Calculated properties

Task: estimate the DFT (r2SCAN) result for LaSb3Te7Se2 [R3m].
Answer: calculated Kane energy at the minimum direct band gap 0.43 eV

Q: What does r2SCAN+rVV10 give for Cu4TiSe4 [I-42m]?
A: The enthalpy of formation is -0.6 eV per atom.

Q: What does r2SCAN+rVV10 give for Y6C2N [C2/m]?
A: The magnetic moment is 0.1 μB/atom.

Q: What does DFT (r2SCAN) give for Rh4Pd2In2C [P4/mmm]?
A: The magnitude of CQ(In) is 28.7 MHz, the highest ν_NQR(In) is 4.78 MHz, the main component Vzz of the EFG tensor at C is -0.41 ×10²¹ V/m² and the EFG asymmetry parameter η at the C site is 0.00.

Task: estimate the SevenNet-0 (machine-learned potential) result for NbCoNiCu [Pmmm] (remark: doubtful: it relaxed to a cell whose proportions differ from the given one's by over 8%).
Answer: enthalpy of formation 0.0 eV per atom

Q: What does hybrid DFT (HSE06) give for a complex of substitutional C on the N site and substitutional C on the N site in c-boron nitride?
A: The binding energy Eb for p-type limit, EF = Ev (positive means attraction) is 0.77 eV, the binding energy Eb for EF = Ev + Eg/2 (positive means attraction) is -0.83 eV, the binding energy Eb for n-type limit, EF = Ec (positive means attraction) is -0.83 eV and the binding energy Eb for neutral defects (positive means attraction) is 1.30 eV.

Task: estimate the DFT (r2SCAN) result for Sc2TlP [R-3m].
Answer: color coordinate L* 73, a* value 2, CIE b* 1 and colour coordinate C* (CIELAB) 2

Q: What does DFT-PBEsol give for Sc4Ge7Cl [Cmcm]?
A: The magnetic moment is 0.0 μB/atom.

Task: estimate the MACE-MPA-0 (machine-learned potential) result for CdZn4O5 [I-4].
Answer: Hill-averaged shear modulus GH 34.52 GPa, polycrystalline Young's modulus (Hill) 94.35 GPa, C11 154.1 GPa, C12 92.53 GPa, C13 106.8 GPa and C33 141.6 GPa

Q: What does DFT-PBEsol give for a PtAl4Si(10-10) slab [R-3m] (6.1 Å film)?
A: The surface energy is 1.3 J/m2.

Task: estimate the r2SCAN+rVV10 result for Tl5GaCl6 [C2/m].
Answer: hull distance 85 meV atom⁻¹, atomisation energy per atom 2.98 eV per atom, volumetric mass density 5.78 g/cm³ and formation energy per atom including spin-orbit coupling -1.021 eV per atom

Q: What does r2SCAN+rVV10 give for a film of D019 trititanium aluminide (10-10) on rhombohedral lithium tantalate (11-20) (remark: this method failed a lab check: work of separation)?
A: The interfacial work of separation is 2.77 J/m2.

Task: estimate the r2SCAN+rVV10 result for a film of monoclinic Cu2SiSe3(010) on cubic potassium chloride (110).
Answer: interfacial work of separation 0.34 J/m2, minimum interfacial distance 2.14 Å and interface dipole potential 1.38 eV

Q: What does DFT (r2SCAN) give for YSc(BO3)2 [R-3]?
A: The bulk modulus K is 161 GPa.

Task: estimate the DFT (LDA) result for N substituting for O (site 1 of 6) in Zr3HfO8 [Pmm2] (6.25% N).
Answer: calculated electronic gap between occupied and empty levels 0.893 eV

Task: estimate the r2SCAN+U result for manganese(II) metasilicate [Pbcn] (at 600 K).
Answer: phonon thermal conductivity along the a axis 1.1 W m-1 K-1, phonon thermal conductivity along b 1.1 W m-1 K-1 and lattice thermal conductivity along the c axis 2.8 W m-1 K-1

Task: estimate the r2SCAN+U+rVV10 result for RbCaMn2Br8 [P-3].
Answer: magnitude of CQ(Ca) 0.587 MHz, highest ν_NQR(Ca) 0.126 MHz, main component Vzz of the EFG tensor at Mn -0.25 ×10²¹ V/m², EFG asymmetry parameter η at the Mn site 0.00, magnitude of CQ(Mn) 1.97 MHz and highest ν_NQR(Mn) 0.591 MHz

Q: What does DFT (r2SCAN) give for Sc2FeRh5B2 [P4/mbm]?
A: The mean atoms-in-molecules (AIM) charge on Sc is 1.65 e, the mean atoms-in-molecules (AIM) charge on Fe is 0.59 e, the mean atoms-in-molecules (AIM) charge on Rh is -0.72 e and the mean atoms-in-molecules (AIM) charge on B is -0.14 e.

Q: What does DFT (r2SCAN) give for SrPd2GaGe [P4/nmm]?
A: The hyperbolic spectral bandwidth Δ(ħω) is 0.00 eV and the ⟨ε2^inter⟩ (800–2500 nm) is 35.

Task: estimate the DFT-PBEsol result for Zr2RhNiCu2Al2 [P-4m2].
Answer: lowest ω_opt(Γ) (< 0 if imaginary) 47.03 cm-1

Task: estimate the r2SCAN+rVV10 result for a film of body-centered cubic lithium(100) on orthorhombic hafnium monosilicide (210).
Answer: interfacial work of separation 1.52 J/m2, minimum interfacial distance 2.42 Å and contact potential Vc -1.13 eV

Task: estimate the DFT-PBEsol result for K3NaTe2 [P-4m2].
Answer: bulk modulus K 15 GPa

Task: estimate the r2SCAN+D3(BJ) result for InAl3Ga2N6 [Cm].
Answer: mean electronic dielectric constant ε∞ 4.988 and n∞ (orientational average) 2.233

Task: estimate the DFT-PBEsol result for ScCuS2 [R-3m].
Answer: lowest ω_opt(Γ) (< 0 if imaginary) 73.22 cm-1, mean electronic dielectric constant ε∞ 7.754 and n∞ (orientational average) 2.784